spinel nickel orthogermanate, start: HSE06 | spin-polarised G0W0@HSE06 | HSE06+G0W0 offset of the lowest empty d level above the conduction band minimum: 0.90 eV